Simulation summary

We ran optB86b-vdW on hexagonal praseodymium sesquioxide and found that its cell volume V is 79.10 Å³ and its number of formula units Z is 1. We ran SevenNet-0+D3(BJ) (machine-learned potential) on ThCdNAs (space group R-3m) and found that its cell volume V (hexagonal axes) is 490.4 Å³ and its number of atoms in the cell is 24.